FeZn in Pm3̄m
functional: r2SCAN
density of states within about 0.2 eV of the Fermi level: 0.528 states/eV per atom
mean Fermi velocity: 5.371 10⁵ m/s
spin polarisation near the Fermi level: -50.09 %
largest spin moment on one atom: 2.930 μB

NiAs-type VS in P63/mmc, at 5 GPa
functional: AM05
density of states within about 0.2 eV of the Fermi level: 0.674 states/eV per atom
mean Fermi velocity: 3.975 10⁵ m/s

Y₃Zn₂Ga in P3̄m1, biaxially strained by +0.8% in the (0001) plane
functional: AM05
density of states within about 0.2 eV of the Fermi level: 0.899 states/eV per atom

Ru2O3 in Immm
functional: r2SCAN
density of states within about 0.2 eV of the Fermi level: 0.695 states/eV per atom
Drude plasma energy (mean over directions): 2.820 eV
resistivity times mean free path, ρλ (mean over directions): 15.80 10⁻¹⁶ Ω m²

InGa₃BSb₅ in R3m
functional: r²SCAN+SOC
density of states within about 0.2 eV of the Fermi level: 0.042 states/eV per atom

Cu6InSb in P-6m2
functional: PBEsol
density of states within about 0.2 eV of the Fermi level: 0.307 states/eV per atom

α-Sn
functional: PBEsol
density of states within about 0.2 eV of the Fermi level: 0.071 states/eV per atom

ZrAuGa₂ in P4/mmm
functional: LDA
remark: doubtful: the k-mesh, or the interpolation on it, may be too coarse
density of states within about 0.2 eV of the Fermi level: 0.348 states/eV per atom

Zr₂Pd₃NiAl₂ in P3m1
functional: r²SCAN+rVV10
density of states within about 0.2 eV of the Fermi level: 0.597 states/eV per atom

Mg₂PtPd₃ in Cmmm, biaxially strained by +2.25% in the (001) plane
functional: r²SCAN+SOC
density of states within about 0.2 eV of the Fermi level: 0.404 states/eV per atom
energy relative to the unstrained cell: 4.585 meV/atom
mean in-plane stress, positive in tension: 1.975 GPa

TaV₃Zn₂C₂ in P3m1
functional: PBEsol
density of states within about 0.2 eV of the Fermi level: 0.516 states/eV per atom

PtAg in Fd3̄m
functional: HSE06
remark: doubtful
density of states within about 0.2 eV of the Fermi level: 0.407 states/eV per atom

Ba₂PdNiSb₂ in P6̄m2, biaxially strained by +2.4% in the (0001) plane
functional: HISS
remark: doubtful: the cells may be in different spin or electronic states, so their differences needn't come from the stated change
density of states within about 0.2 eV of the Fermi level: 0.338 states/eV per atom
spin polarisation near the Fermi level: -54.08 %
largest spin moment on one atom: 0.985 μB
energy relative to the unstrained cell: -4.053 meV/atom
mean in-plane stress, positive in tension: 1.647 GPa

Y₃Pt₂Zn in P4/mmm, keeping the Y₃Co₂Zn lattice
functional: PBEsol+SOC
density of states within about 0.2 eV of the Fermi level: 0.661 states/eV per atom

FeIrPtGa in F4̄3m, keeping the FeIrNiGa lattice
functional: TM
density of states within about 0.2 eV of the Fermi level: 0.829 states/eV per atom
mean Fermi velocity: 2.486 10⁵ m/s
spin polarisation near the Fermi level: -71.52 %
largest spin moment on one atom: 2.908 μB

Hf₂Pd₃Si₄ in P3̄m1
functional: N12
density of states within about 0.2 eV of the Fermi level: 0.457 states/eV per atom

SrZn₂InGa in Imm2, (100)-oriented surface, 8.7 Å thick
functional: MS-PBEl
density of states within about 0.2 eV of the Fermi level: 0.437 states/eV per atom

Ir₂RhCu in I4̄m2, keeping the Ir₂RhPt lattice
functional: r²SCAN-L
density of states within about 0.2 eV of the Fermi level: 1.106 states/eV per atom
mean Fermi velocity: 3.427 10⁵ m/s

TiTaCo2Si2 in Amm2, -2.4% biaxial strain in the (010) plane
functional: MS1
density of states within about 0.2 eV of the Fermi level: 0.705 states/eV per atom
energy relative to the unstrained cell: 6.805 meV/atom
mean in-plane stress, positive in tension: -3.189 GPa

SnSiC in P-3m1, on the lattice of GeSiC
functional: PBEsol
density of states within about 0.2 eV of the Fermi level: 0.145 states/eV per atom

Ta6V2Au in Immm
functional: HSE12s
density of states within about 0.2 eV of the Fermi level: 0.735 states/eV per atom

MgMoIr2 in P4/mmm
functional: LDA
density of states within about 0.2 eV of the Fermi level: 0.585 states/eV per atom
mean Fermi velocity: 5.796 10⁵ m/s

δ-AuSn, under uniaxial strain of +1% in the [0001] direction, other dimensions fixed
functional: r2SCAN
density of states within about 0.2 eV of the Fermi level: 0.320 states/eV per atom
mean Fermi velocity: 12.01 10⁵ m/s

TiVN₂ in R3̄m
functional: SCAN
density of states within about 0.2 eV of the Fermi level: 0.530 states/eV per atom
mean Fermi velocity: 4.712 10⁵ m/s

ZrNi₃Ge₄ in Pm
functional: vdW-DF2
density of states within about 0.2 eV of the Fermi level: 0.483 states/eV per atom

SrFeGe in P4/nmm
functional: AM05
remark: not the ground state
density of states within about 0.2 eV of the Fermi level: 0.917 states/eV per atom
spin polarisation near the Fermi level: -57.67 %
largest spin moment on one atom: 1.452 μB

TiNb₂Al₂ in P4/mbm
functional: PBEsol
density of states within about 0.2 eV of the Fermi level: 0.777 states/eV per atom
shear modulus (Hill average): 99.04 GPa
Young's modulus (Hill average): 243.6 GPa
elastic constant C11: 266.1 GPa
elastic constant C12: 74.17 GPa
elastic constant C13: 110.8 GPa

VW in Fd3̄m, (111) biaxial strain, ε∥ = +1.5%, ε⊥ = 0
functional: optB88-vdW
density of states within about 0.2 eV of the Fermi level: 0.934 states/eV per atom
mean Fermi velocity: 5.010 10⁵ m/s

La₂PtPd in R3̄m, (112̄0)-oriented surface, 4.2 Å thick
functional: PBEsol
density of states within about 0.2 eV of the Fermi level: 0.941 states/eV per atom

Fe₅Al₃ in Cmmm, uniaxial strain ε = +1.5% along [001]
functional: LDA
density of states within about 0.2 eV of the Fermi level: 0.928 states/eV per atom
spin polarisation near the Fermi level: -30.64 %
largest spin moment on one atom: 1.952 μB
energy relative to the unstrained cell: 2.602 meV/atom
uniaxial stress, positive in tension: 5.031 GPa

TaRuCo₂ in I4/mmm, (100)-oriented surface, 5.5 Å thick
functional: HISS
density of states within about 0.2 eV of the Fermi level: 0.689 states/eV per atom

CoNi₂ in C2/m, uniaxial strain ε = -2% along [010]
functional: PBEsol
density of states within about 0.2 eV of the Fermi level: 1.062 states/eV per atom
spin polarisation near the Fermi level: -71.11 %
largest spin moment on one atom: 1.655 μB
energy relative to the unstrained cell: 2.574 meV/atom
uniaxial stress, positive in tension: -3.871 GPa